Simulation summary

- trigonal Cu2ClBr (P3m1): GFN1-xTB (tight binding) unit cell volume 90.43 Å³, number of atoms in the cell 4
- HZO (P2_1/c): r²SCAN+rVV10 cell volume (12 atoms) 151.6 Å³
- trigonal magnesium arsenide: DFT (PBEsol) volume of the unit cell (Z = 1) 105.1 Å³, volume per atom 21.02 Å³
- tetragonal In3NbTi4 (I4/mmm): r2SCAN meta-GGA unit-cell volume (Z = 2) 296.3 Å³
- Cu4In3Sn3BiSb (Pm): MACE-MPA-0 (machine-learned potential) unit cell volume (24 atoms) 562.5 Å³
- monoclinic BiAlO3 (C2/m): r2SCAN meta-GGA volume of the conventional unit cell (Z = 4) 242.9 Å³
- tetragonal GaTiSb (P4/nmm): r2SCAN meta-GGA unit-cell volume (Z = 2) 115.6 Å³
- UAl3Si (Cmmm): r2SCAN meta-GGA unit cell volume (20 atoms) 360.2 Å³
- NbCr4Mo2 (R-3m): r2SCAN meta-GGA unit cell volume (hexagonal axes, 21 atoms) 284.7 Å³
- orthorhombic AlPdPt2 (Fmmm): r2SCAN meta-GGA cell volume V (Z = 8) 469.2 Å³
- NaZnCoH6 (P312): HSEsol volume of the conventional unit cell (Z = 1) 80.78 Å³
- cubic Na3Sb (Fm-3m): MACE-MPA-0 (machine-learned potential) unit-cell volume 420.0 Å³, number of atoms in the cell 16
- cubic GaRu3 (Fm-3m): r2SCAN meta-GGA unit cell volume 223.9 Å³, number of atoms in the cell 16
- spinel zinc rhodium oxide: MACE-MPA-0 (machine-learned potential) unit cell volume (Z = 8) 647.0 Å³, volume per atom 11.55 Å³
- W2VSi2Ge (Cmmm): r2SCAN meta-GGA cell volume V 171.0 Å³, number of formula units Z 2
- monoclinic RbFrSeS3 (Cm): r2SCAN meta-GGA (remark: doubtful: it relaxed to a cell whose proportions differ from the given one's by over 8%) volume of the conventional unit cell 390.4 Å³, number of formula units Z 2
- tetragonal aluminum (I4/mmm): RPBE unit cell volume (2 atoms) 33.67 Å³
- rhombohedral Al4LaSr (R-3m): r2SCAN meta-GGA unit-cell volume (hexagonal axes) 821.2 Å³, number of formula units Z 6, volume per atom 22.81 Å³
- hexagonal AlGaS2 (P-6m2): SCAN+rVV10 cell volume V 172.6 Å³, number of formula units Z 2
- BaPtGe3 (I4mm): r2SCAN meta-GGA cell volume V 216.4 Å³, number of formula units Z 2
- tetragonal FeMn2 (I4/mmm): r2SCAN meta-GGA unit-cell volume 77.94 Å³, number of atoms in the cell 6
- rhombohedral La2AsBi (R-3m): r2SCAN meta-GGA unit-cell volume (hexagonal axes) 398.1 Å³, number of atoms in the cell 12, volume per atom 33.17 Å³
- triclinic Cd16Mg8OSe15S8 (P1): HSEsol cell volume 1214 Å³, number of atoms in the cell 48
- Ba10CaLa (I4/mmm): r2SCAN meta-GGA unit cell volume (Z = 2) 1440 Å³